DFT results

r²SCAN predicts that ZrIrIn5 (P4/mmm) has an unscreened Drude plasma frequency ħω_p of 5.04 eV, a lowest of the three principal unscreened plasma energies of 3.79 eV, a lowest plasmon frequency of 12.81 eV, an absorptance averaged over the solar spectrum in the opaque limit of 43 %, a light transmittance τv of a 10 nm layer of 23 % and a hyperbolic spectral bandwidth Δ(ħω) of 0.00 eV. r²SCAN predicts that Ca8GaSn2 (C2/m) has a density of states at the Fermi level with spin-orbit coupling of 0.45 per eV per atom.